1. CuZr₂N₃ [Pnma]: r2SCAN net moment 0.00 μB/formula unit
2. BaRh₂SiS₆ [C2/m]: r2SCAN magnetic moment 0.00 μB per formula unit